Simulation summary

| Formula | Space group | System | Theory | Remark | Result |
|---|---|---|---|---|---|
| ordered Si1.5Ge0.5C | P-4m2 | neutral vacant Ge site, 48-atom cell | HSE06 | doubtful | density of states within about 0.4 eV of the Fermi level 0.136 states/eV per atom |
| TiSnS2 | R-3m | - | r²SCAN | - | resistivity times mean free path along worst axis 20.4 ×10⁻¹⁶ Ω m² |